Cu$_2$VO$_7$As (Cc, no. 9) (temperature: 300) was studied in self-consistent phonons (a learned potential corrected by r2SCAN+U, on DFT's structure as the potential relaxed it when warm), where its vibrational entropy at 300 K by SCPH in a potential corrected to r2SCAN+U equals 224 J/(mol K) and its anharmonicity σ, without zero-point motion, at 300 K by SCPH in a potential corrected to r2SCAN+U equals 0.54.
NbCoSr$_2$O$_6$ (Fm$\bar{3}$m, no. 225) (temperature: 300) was studied in self-consistent phonons (a learned potential corrected by r2SCAN+U, on DFT's structure as the potential relaxed it when warm), where its vibrational entropy at 300 K by SCPH in a potential corrected to r2SCAN+U equals 199 J/(mol K), its temperature from which it is stable by SCPH in a potential corrected to r2SCAN+U equals 0.0 K and its anharmonicity σ, without zero-point motion, at 300 K by SCPH in a potential corrected to r2SCAN+U equals 0.16.